Computed values

Within DFT (r2SCAN), ScMn6Ga2Ge4 in P-6m2, #187 is found to have a conventional cell volume (13 atoms) of 193.7 Å³ and a volume per atom of 14.90 Å³.
Within r2SCANh, Ag3Mg2AsO6 in C2/m, #12 is found to have a conventional cell volume of 286.8 Å³ and a number of formula units Z of 2.
Within Stillinger-Weber (force field), ordered Cd0.5Zn0.5S0.5Se0.5 in P3m1, #156 is found to have a conventional cell volume (4 atoms) of 95.28 Å³ and a volume per atom of 23.82 Å³.
Within MACE-MPA-0 (machine-learned potential), HfTaCSi in R3m, #160 is found to have a conventional cell volume (hexagonal axes) of 176.7 Å³ and a number of atoms in the cell of 12.
Within DFT (PBE), ScCu2InO4 in P2/m, #10 is found to have a conventional cell volume (Z = 1) of 109.9 Å³.
LuAlO3 perovskite was studied in hybrid DFT (HSE06), where its conventional cell volume (Z = 4) equals 198.6 Å³ and its volume per atom equals 9.930 Å³.
Within r2SCAN+rVV10, GeSe in R-3m, #166 is found to have a conventional cell volume (hexagonal axes, Z = 6) of 284.7 Å³ and a volume per atom of 23.73 Å³.
InPd6Te in P4/mmm was studied in DFT (PBEsol), where its conventional cell volume equals 127.7 Å³ and its number of atoms in the cell equals 8.
YLuF2Cl4 in C2, #5 was studied in DFT (PBEsol), where its conventional cell volume (16 atoms) equals 312.8 Å³.
Within DFT (PBE), Tl2ZnTiS4 in C2/m, #12 is found to have a conventional cell volume of 355.8 Å³, a number of formula units Z of 2 and a volume per atom of 22.24 Å³.
Within DFT (PBEsol), CuTa2O6 in Imm2, #44 is found to have a conventional cell volume of 216.3 Å³ and a number of formula units Z of 2.
CeCu3B2 in P6/mmm was studied in DFT (r2SCAN), where its conventional cell volume equals 73.02 Å³ and its number of atoms in the cell equals 6.
In2AlGa2P4As in Cm, #8 was studied in hybrid DFT (HSE06), where its conventional cell volume equals 456.6 Å³ and its number of formula units Z equals 2.
KCaCd2F8 in Pmmm was studied in DFT (r2SCAN), where its conventional cell volume equals 172.2 Å³ and its number of formula units Z equals 1.
Within DFT (r2SCAN), IrPtB2 in Pmma, #51 is found to have a conventional cell volume (8 atoms) of 98.64 Å³.
Within r2SCAN+D3, LiIn in Fd-3m, #227 is found to have a conventional cell volume of 309.3 Å³ and a number of formula units Z of 8.
LaPt3Cd4 in P4/mmm, #123 was studied in DFT (PBEsol), where its conventional cell volume (8 atoms) equals 170.4 Å³.
Within DFT (PBEsol), MgGa2O4 in R3m, #160 is found to have a conventional cell volume (hexagonal axes, 42 atoms) of 432.3 Å³ and a volume per atom of 10.29 Å³.
Within r2SCAN+rVV10, K3TbAs2 in P-3m1, #164 is found to have a conventional cell volume (6 atoms) of 258.8 Å³.
Within DFT (r2SCAN), K2BaAuBO3 in P63/mmc is found to have a conventional cell volume (Z = 2) of 363.8 Å³.
Ti3V3Mo2WCo3 in Imm2, #44 was studied in DFT (r2SCAN), where its conventional cell volume equals 324.7 Å³, its number of formula units Z equals 2 and its volume per atom equals 13.53 Å³.
Mo3PbO8 in Immm, #71 was studied in DFT (r2SCAN), where its conventional cell volume (24 atoms) equals 301.2 Å³.
V5O12 in Imm2, #44 was studied in r2SCAN+U, where its conventional cell volume (Z = 2) equals 393.7 Å³ and its volume per atom equals 11.58 Å³.
Ag2Cu7 in P-31m, #162 was studied in hybrid DFT (HSE06), where its conventional cell volume (Z = 1) equals 120.7 Å³.